r²SCAN run on FeThAsN [P4/nmm, #129] finished: rms vibrational amplitude of nitrogen in a direction perpendicular to c at 298 K = 0.068 Å
r²SCAN run on RuP₃ [P-1, #2] finished: rms displacement of Ru along the a axis at 298 K = 0.047 Å, rms vibrational amplitude of Ru in the b direction at 298 K = 0.049 Å, r.m.s. amplitude of thermal vibration of Ru along the c-axis at T = 298 K = 0.048 Å, rms displacement of P along the a axis at 298 K = 0.059 Å, rms vibrational amplitude of P in the b direction at 298 K = 0.058 Å, r.m.s. amplitude of thermal vibration of P along the c-axis at T = 298 K = 0.058 Å
r²SCAN run on GaLa₂SbO₇ [Imma, #74] finished: rms displacement of Sb along the a axis at 298 K = 0.051 Å, rms vibrational amplitude of Sb in the b direction at 298 K = 0.053 Å, r.m.s. amplitude of thermal vibration of Sb along the c-axis at T = 298 K = 0.053 Å, rms displacement of O along the a axis at 298 K = 0.075 Å, rms vibrational amplitude of O in the b direction at 298 K = 0.078 Å, r.m.s. amplitude of thermal vibration of O along the c-axis at T = 298 K = 0.076 Å
r²SCAN run on RuScCaO₆ [P-31c, #163] finished: r.m.s. amplitude of thermal vibration of O along the c-axis at T = 298 K = 0.107 Å, rms vibrational amplitude of oxygen in a direction perpendicular to c at 298 K = 0.094 Å
r²SCAN+U run on CrFeMgO₄ [P4₁22, #91] finished: r.m.s. amplitude of thermal vibration of Mg along the c-axis at T = 298 K = 0.068 Å, rms vibrational amplitude of magnesium in a direction perpendicular to c at 298 K = 0.067 Å, r.m.s. amplitude of thermal vibration of Fe along the c-axis at T = 298 K = 0.061 Å, rms vibrational amplitude of iron in a direction perpendicular to c at 298 K = 0.060 Å, r.m.s. amplitude of thermal vibration of Cr along the c-axis at T = 298 K = 0.055 Å, rms vibrational amplitude of chromium in a direction perpendicular to c at 298 K = 0.055 Å
r²SCAN+rVV10 run on Ba2ZnSbP [P21/m] finished: rms displacement of Ba along the a axis at 298 K = 0.133 Å, rms vibrational amplitude of Ba in the b direction at 298 K = 0.105 Å, r.m.s. amplitude of thermal vibration of Ba along the c-axis at T = 298 K = 0.111 Å, rms displacement of Zn along the a axis at 298 K = 0.113 Å, rms vibrational amplitude of Zn in the b direction at 298 K = 0.119 Å, r.m.s. amplitude of thermal vibration of Zn along the c-axis at T = 298 K = 0.124 Å
r²SCAN+rVV10 run on BaSrMnS3 [Pnma] finished: rms displacement of Mn along the a axis at 298 K = 0.103 Å, rms vibrational amplitude of Mn in the b direction at 298 K = 0.095 Å, r.m.s. amplitude of thermal vibration of Mn along the c-axis at T = 298 K = 0.102 Å, rms displacement of S along the a axis at 298 K = 0.106 Å, rms vibrational amplitude of S in the b direction at 298 K = 0.096 Å, r.m.s. amplitude of thermal vibration of S along the c-axis at T = 298 K = 0.100 Å
r²SCAN+rVV10 run on BaYAgSe3 [Cmcm] finished: rms displacement of Ag along the a axis at 298 K = 0.127 Å, rms vibrational amplitude of Ag in the b direction at 298 K = 0.124 Å, r.m.s. amplitude of thermal vibration of Ag along the c-axis at T = 298 K = 0.115 Å, rms displacement of Ba along the a axis at 298 K = 0.094 Å, rms vibrational amplitude of Ba in the b direction at 298 K = 0.105 Å, r.m.s. amplitude of thermal vibration of Ba along the c-axis at T = 298 K = 0.137 Å
r²SCAN+U run on MnMgY₂O₆ [P2₁/c, #14] finished: rms displacement of Y along the a axis at 298 K = 0.066 Å, rms vibrational amplitude of Y in the b direction at 298 K = 0.061 Å, r.m.s. amplitude of thermal vibration of Y along the c-axis at T = 298 K = 0.066 Å, rms displacement of Mg along the a axis at 298 K = 0.066 Å, rms vibrational amplitude of Mg in the b direction at 298 K = 0.066 Å, r.m.s. amplitude of thermal vibration of Mg along the c-axis at T = 298 K = 0.062 Å
r²SCAN run on BaZnS₂O₈ [P-3, #147] finished: r.m.s. amplitude of thermal vibration of Ba along the c-axis at T = 298 K = 0.093 Å, rms vibrational amplitude of barium in a direction perpendicular to c at 298 K = 0.096 Å, r.m.s. amplitude of thermal vibration of Zn along the c-axis at T = 298 K = 0.085 Å, rms vibrational amplitude of zinc in a direction perpendicular to c at 298 K = 0.094 Å, r.m.s. amplitude of thermal vibration of S along the c-axis at T = 298 K = 0.089 Å, rms vibrational amplitude of sulfur in a direction perpendicular to c at 298 K = 0.077 Å
r²SCAN run on CuCa₂SrF₈ [P-1, #2] finished: rms displacement of Sr along the a axis at 298 K = 0.086 Å, rms vibrational amplitude of Sr in the b direction at 298 K = 0.088 Å, r.m.s. amplitude of thermal vibration of Sr along the c-axis at T = 298 K = 0.092 Å, rms displacement of Ca along the a axis at 298 K = 0.091 Å, rms vibrational amplitude of Ca in the b direction at 298 K = 0.096 Å, r.m.s. amplitude of thermal vibration of Ca along the c-axis at T = 298 K = 0.090 Å
r²SCAN+U run on MgMnVP₂O₈F₂ [P-1, #2] finished: rms displacement of Mg along the a axis at 298 K = 0.083 Å, rms vibrational amplitude of Mg in the b direction at 298 K = 0.064 Å, r.m.s. amplitude of thermal vibration of Mg along the c-axis at T = 298 K = 0.094 Å, rms displacement of Mn along the a axis at 298 K = 0.092 Å, rms vibrational amplitude of Mn in the b direction at 298 K = 0.061 Å, r.m.s. amplitude of thermal vibration of Mn along the c-axis at T = 298 K = 0.104 Å
r²SCAN run on SrAs₂O₆ [P6₃/mcm, #193] finished: r.m.s. amplitude of thermal vibration of Sr along the c-axis at T = 298 K = 0.069 Å, rms vibrational amplitude of strontium in a direction perpendicular to c at 298 K = 0.082 Å, r.m.s. amplitude of thermal vibration of As along the c-axis at T = 298 K = 0.071 Å, rms vibrational amplitude of arsenic in a direction perpendicular to c at 298 K = 0.056 Å, r.m.s. amplitude of thermal vibration of O along the c-axis at T = 298 K = 0.083 Å, rms vibrational amplitude of oxygen in a direction perpendicular to c at 298 K = 0.076 Å
r²SCAN+rVV10 run on 2H-tungsten(IV) sulfide [P6₃/mmc, #194] finished: r.m.s. amplitude of thermal vibration of W along the c-axis at T = 298 K = 0.074 Å, rms vibrational amplitude of tungsten in a direction perpendicular to c at 298 K = 0.054 Å, r.m.s. amplitude of thermal vibration of S along the c-axis at T = 298 K = 0.078 Å, rms vibrational amplitude of sulfur in a direction perpendicular to c at 298 K = 0.068 Å
r²SCAN+rVV10 run on GeSb2Se4 [R3m] finished: r.m.s. amplitude of thermal vibration of Ge along the c-axis at T = 298 K = 0.122 Å, rms vibrational amplitude of germanium in a direction perpendicular to c at 298 K = 0.118 Å, r.m.s. amplitude of thermal vibration of Sb along the c-axis at T = 298 K = 0.151 Å, rms vibrational amplitude of antimony in a direction perpendicular to c at 298 K = 0.107 Å, r.m.s. amplitude of thermal vibration of Se along the c-axis at T = 298 K = 0.118 Å, rms vibrational amplitude of selenium in a direction perpendicular to c at 298 K = 0.107 Å
r²SCAN+U run on CoBiSbO₆ [P4₂nm, #102] finished: r.m.s. amplitude of thermal vibration of O along the c-axis at T = 298 K = 0.067 Å, rms vibrational amplitude of oxygen in a direction perpendicular to c at 298 K = 0.088 Å